DFT results

| crystal | symmetry | functional | result |
|---|---|---|---|
| Hg$_2$SiS$_4$ | I-42m | PET-OMAD-S+D3(BJ) (machine-learned potential) | volume of the unit cell (Z = 2) 319.0 Å³; volume per atom 22.79 Å³ |
| Co$_4$Ni$_2$Al$_3$In$_3$ | I4/mmm | DFT-r2SCAN | cell volume 321.6 Å³; number of atoms in the cell 24 |
| KBiVBr$_6$ | P-31c | r2SCAN+U+rVV10 | volume of the unit cell 606.1 Å³; number of formula units Z 2 |
| Zn3As2 | P42/nmc | LAK | unit cell volume (40 atoms) 856.4 Å³ |
| ScGa$_2$AlN$_4$ | Amm2 | mBEEF | cell volume V 189.9 Å³; number of formula units Z 2 |
| MnCoSb | R-3m | DFT-r2SCAN | cell volume V (hexagonal axes) 301.5 Å³; number of formula units Z 6; volume per atom 16.75 Å³ |
| Hg$_3$MgS$_4$ | Amm2 | DFT-PBEsol | unit cell volume 395.8 Å³; number of formula units Z 2; volume per atom 24.74 Å³ |
| InF3 | R-3c | DFT-PBEsol | cell volume V (hexagonal axes, Z = 6) 358.3 Å³ |
| Ir$_2$WO$_6$ | Pna2$_1$ | B3LYP | cell volume 402.5 Å³; number of formula units Z 4 |
| Au$_6$Zn$_8$Ga | R-3 | PET-OMAD-S (machine-learned potential) | unit-cell volume (hexagonal axes, 45 atoms) 763.1 Å³ |
| RbTaSICl3 | P1 | DFT-PBEsol | cell volume V (7 atoms) 216.8 Å³ |
| Ta$_5$Ru$_6$Ni | Immm | DFT-r2SCAN | volume of the conventional unit cell (Z = 2) 365.0 Å³; volume per atom 15.21 Å³ |
| Rb$_2$NiPdF$_6$ | P6$_3$/mmc | r2SCAN+U | unit cell volume (40 atoms) 609.2 Å³ |
| MgYScNi2 | I-4m2 | DFT-r2SCAN | unit cell volume (Z = 2) 189.1 Å³ |
| rhombohedral CaC$_6$ | - | DFT-r2SCAN | cell volume V (hexagonal axes) 217.1 Å³; number of formula units Z 3 |
| Sr8GaAl2 | C2/m | DFT-r2SCAN | unit cell volume (Z = 2) 868.1 Å³ |